We ran r²SCAN on YGaH4F2 in I4/mmm and found that its cell volume (16 atoms) is 241.4 Å³.
We ran r²SCAN on D022 titanium trialuminide and found that its cell volume is 125.0 Å³ and its number of atoms in the cell is 8.
When Sn₂PdTeS₄Se in P1, #1 is calculated with r2SCAN+D3(BJ), the cell volume (Z = 1) is 212.2 Å³ and the volume per atom is 23.58 Å³.
When TiVO₃ in R3c, #161 is calculated with HSE06, the cell volume (hexagonal axes) is 308.4 Å³ and the number of formula units Z is 6.
When AgOsF₆ in P4₂/mcm, #132 is calculated with r²SCAN, the cell volume is 228.2 Å³ and the number of formula units Z is 2.
When lithium hexafluorostannate (Li₂SnF₆) in P321, #150 is calculated with PET-MAD-S 1.6 (machine-learned potential), the cell volume is 303.7 Å³, the number of formula units Z is 3 and the volume per atom is 11.25 Å³.
We ran r²SCAN on NaNbTeO₆ in R3, #146 and found that its cell volume (hexagonal axes) is 332.9 Å³ and its number of atoms in the cell is 27.
When PtPd₃ in I4/mmm, #139 is calculated with r²SCAN, the cell volume (Z = 2) is 119.8 Å³ and the volume per atom is 14.98 Å³.
When pavonite (AgBi₃S₅) is calculated with r²SCAN, the cell volume is 901.1 Å³ and the number of formula units Z is 4.
We ran SevenNet-0 (machine-learned potential) on BiTaO4 in I41/amd and found that its cell volume (24 atoms) is 387.4 Å³.
When Sr₂CaMg₃ in P4/mmm, #123 is calculated with BLYP, the cell volume is 214.7 Å³ and the number of atoms in the cell is 6.
When SrSiAs₂ in I4̄2d, #122 is calculated with r²SCAN, the cell volume (Z = 4) is 407.3 Å³.
We ran optB88-vdW on BaSr₂CaS₄ in P2/m, #10 and found that its cell volume is 224.3 Å³ and its number of atoms in the cell is 8.
We ran r²SCAN on cubic gallium arsenide and found that its cell volume is 182.0 Å³, its number of formula units Z is 4 and its volume per atom is 22.75 Å³.
We ran PBE on pyrite-type RuS2 in Pa-3 and found that its cell volume is 180.4 Å³ and its number of formula units Z is 4.
When MnIn₃₁O₃₂ in I4mm, #107 is calculated with r²SCAN, the cell volume is 2319 Å³ and the number of formula units Z is 2.